[r2SCAN+rVV10] triclinic C11H12Cl2N6O in P-1, no. 2: me* (DOS) = 5.5 mₑ, NC (300 K) = 3.2e+20 cm^-3, energy separation between the two lowest conduction bands = 0.11 eV, effective mass of a hole (m*h) = 13 mₑ, DOS effective mass m*_DOS (holes) = 14 mₑ, valence-band effective DOS at room temperature = 1.3e+21 cm^-3
[r2SCAN+rVV10] monoclinic C10H17BN4O5 in P2_1, no. 4: me* (DOS) = 12 mₑ, NC (300 K) = 1e+21 cm^-3, energy separation between the two lowest conduction bands = 0.00 eV, DOS effective mass m*_DOS (holes) = 24 mₑ, valence-band effective DOS at room temperature = 2.9e+21 cm^-3, energy spacing of the two uppermost valence bands = 0.00 eV
[r2SCAN] monoclinic Na2AgPaS4 in P2/m, no. 10: me* (DOS) = 9.9 mₑ, NC (300 K) = 7.8e+20 cm^-3, energy separation between the two lowest conduction bands = 0.07 eV, effective mass of a hole (m*h) = 0.97 mₑ, DOS effective mass m*_DOS (holes) = 2.5 mₑ, valence-band effective DOS at room temperature = 9.7e+19 cm^-3
[r2SCAN] tetragonal Au(BF4)F in P4/n, no. 85: me* (DOS) = 8.7 mₑ, NC (300 K) = 6.4e+20 cm^-3, energy difference from the first conduction band to the next with the same spin = 0.00 eV, effective mass of a hole (m*h) = 0.78 mₑ, DOS effective mass m*_DOS (holes) = 7.3 mₑ, valence-band effective DOS at room temperature = 5e+20 cm^-3
[r2SCAN+rVV10] rhombohedral Rb3Tb3ZrS8 in R-3m, no. 166: me* (DOS) = 0.73 mₑ, NC (300 K) = 1.6e+19 cm^-3, energy separation between the two lowest conduction bands = 0.19 eV, effective mass of a hole (m*h) = 0.87 mₑ, DOS effective mass m*_DOS (holes) = 2.0 mₑ, valence-band effective DOS at room temperature = 7.3e+19 cm^-3
[r2SCAN+rVV10] orthorhombic Cs2Se in Fdd2, no. 43: me* (DOS) = 0.32 mₑ, NC (300 K) = 4.6e+18 cm^-3, energy separation between the two lowest conduction bands = 0.89 eV, effective mass of a hole (m*h) = 5.5 mₑ, DOS effective mass m*_DOS (holes) = 14 mₑ, valence-band effective DOS at room temperature = 1.3e+21 cm^-3
[r2SCAN] trigonal ZnS in P3m1, no. 156: me* (DOS) = 0.20 mₑ, NC (300 K) = 2.3e+18 cm^-3, energy separation between the two lowest conduction bands = 0.03 eV, effective mass of a hole (m*h) = 1.4 mₑ, DOS effective mass m*_DOS (holes) = 1.8 mₑ, valence-band effective DOS at room temperature = 6.1e+19 cm^-3; vs measured: ZnS (phase not stated): hole mass 0.58 m_e
[r2SCAN+U] CaUSi2O7 in C2: me* (DOS) = 7.7 mₑ, NC (300 K) = 5.4e+20 cm^-3, energy difference from the first conduction band to the next with the same spin = 0.04 eV, energy of the opposite-spin conduction band minimum above the CBM = 0.72 eV, effective mass of a hole (m*h) = 45 mₑ, DOS effective mass m*_DOS (holes) = 15 mₑ